First-principles data

triclinic Cs₂Pd(SO₄)₂ (P-1, triclinic) by r2SCAN shifted to the HSE06 gap → onset of direct absorption at 1 per μm 3.89 eV, calculated onset above band gap 0.07 eV, onset of direct absorption at 10 per μm 4.00 eV, direct absorption at 589 nm 0.00 per μm, efficiency of an ideal solar cell 0.5 μm thick by direct absorption 0.1 %
orthorhombic Sc₃O₂F₅ (Pnma, orthorhombic) by r2SCAN shifted to the HSE06 gap → onset of direct absorption at 1 per μm 6.86 eV, calculated onset above band gap 0.07 eV, onset of direct absorption at 10 per μm 7.17 eV, direct absorption at 589 nm 0.00 per μm, efficiency of an ideal solar cell 0.5 μm thick by direct absorption 0.0 %
monoclinic manganese hexafluorozirconate (C2/m, monoclinic) by r2SCAN+U+rVV10 shifted to the HSE06 gap → onset of direct absorption at 1 per μm 5.70 eV, calculated onset above band gap 0.22 eV, onset of direct absorption at 10 per μm 7.31 eV, direct absorption at 589 nm 0.00 per μm, efficiency of an ideal solar cell 0.5 μm thick by direct absorption 0.0 %
hexagonal Ba₇Br₂Cl₁₂ (P-6, hexagonal) by r2SCAN+rVV10 shifted to the HSE06 gap → onset of direct absorption at 1 per μm 6.26 eV, calculated onset above band gap 0.34 eV, onset of direct absorption at 10 per μm 6.76 eV, direct absorption at 589 nm 0.00 per μm, efficiency of an ideal solar cell 0.5 μm thick by direct absorption 0.0 %